DFT results

[r²SCAN] ZrB2C (space group R-3m): volume of the conventional unit cell (hexagonal axes) = 362.2 Å³, number of formula units Z = 9
[MACE-MPA-0 (machine-learned potential)] AuCu3In4 (space group P3m1): unit cell volume = 158.3 Å³, number of atoms in the cell = 8
[r²SCAN] Sr3Ta3Ni4 (space group Pbcm): conventional cell volume = 2001 Å³, number of atoms in the cell = 80
[PBEsol] AuAg4In3 (space group P-6m2): unit cell volume = 156.8 Å³, number of atoms in the cell = 8
[PBEsol] Sc3Pb (space group P6_3/mmc): unit cell volume = 181.9 Å³, number of atoms in the cell = 8
[rev-vdW-DF2] Pb2SSe (space group Amm2): unit cell volume = 219.0 Å³, number of formula units Z = 2
[SevenNet-l3i5+D3(BJ) (machine-learned potential)] BNH5I (space group Cmc21): volume of the conventional unit cell (32 atoms) = 386.6 Å³
[r2SCAN+rVV10] fluorite CdF2: cell volume = 155.9 Å³, number of formula units Z = 4
[r²SCAN] MnFe2PtCo2 (space group P4mm) (remark: doubtful: it relaxed to a cell whose proportions differ from the given one's by over 8%): unit cell volume (6 atoms) = 75.51 Å³
[r²SCAN] Hf2Ti3Co2Pd13 (space group P4/mmm): unit cell volume (20 atoms) = 295.0 Å³
[LDA] La4Tl2O (space group I4/mmm): volume of the conventional unit cell = 389.9 Å³, number of formula units Z = 2
[PET-OMAD-S+D3(BJ) (machine-learned potential)] zinc-blende GaSb (space group F-43m): unit cell volume (8 atoms) = 219.9 Å³
[MACE-MPA-0 (machine-learned potential)] Pb2CuIn (space group P4/mmm): volume of the unit cell (4 atoms) = 102.6 Å³
[RPBE] Ti2W2VN5 (space group I4mm): cell volume = 198.8 Å³, number of atoms in the cell = 20, volume per atom = 9.941 Å³
[r²SCAN] ZrSi5Ge6 (space group C222): unit cell volume (Z = 2) = 544.2 Å³
[PET-OMat-S (machine-learned potential)] FeCoB (space group Ima2): volume of the conventional unit cell (12 atoms) = 106.5 Å³
[PBE] SiGe3O8 (space group P3m1): cell volume = 243.4 Å³, number of atoms in the cell = 12
[r2SCANh] Cu2MgSiSe3S (space group Cm): unit cell volume = 336.5 Å³, number of formula units Z = 2, volume per atom = 21.03 Å³
[PBEsol] CdHg4Te5 (space group Imm2): cell volume V = 688.5 Å³, number of atoms in the cell = 20, volume per atom = 34.42 Å³
[r²SCAN] In2AlN2 (space group P42/mmc): cell volume (10 atoms) = 182.1 Å³
[r2SCAN+U] NaAgCrF6 (space group C2/c): volume of the conventional unit cell = 467.6 Å³, number of atoms in the cell = 36
[PET-OMat-S (machine-learned potential)] SnCdTeSe (space group P4/mmm): unit cell volume (4 atoms) = 113.8 Å³
[PET-OMAD-S (machine-learned potential)] CaAuAs (space group P-6m2): volume of the unit cell = 66.41 Å³, number of formula units Z = 1
[GFN1-xTB (tight binding)] SiC (space group Cmmm): conventional cell volume = 122.6 Å³, number of formula units Z = 4
[r²SCAN] Ru: cell volume V = 27.14 Å³, number of atoms in the cell = 2
[r²SCAN] NiP2 (space group Pnnm): volume of the conventional unit cell (Z = 2) = 82.32 Å³
[r²SCAN] B2 YCu: cell volume V = 41.56 Å³, number of atoms in the cell = 2, volume per atom = 20.78 Å³
[PBEsol] CuAlSSe (space group I2_12_12_1): unit-cell volume = 313.4 Å³, number of formula units Z = 4
[LDA] RbN3 (space group P4/mmm): volume of the unit cell (Z = 1) = 70.10 Å³
[rVV10] PuCo3 (space group R-3m) (remark: doubtful): conventional cell volume (hexagonal axes) = 520.2 Å³, number of atoms in the cell = 36
[PBEsol] Pt5InAl4 (space group P4/mmm): unit-cell volume = 150.0 Å³, number of atoms in the cell = 10, volume per atom = 15.00 Å³
[MS-PBEl] V8Ga2PbSi (space group I4/mmm): volume of the conventional unit cell = 341.9 Å³, number of formula units Z = 2, volume per atom = 14.24 Å³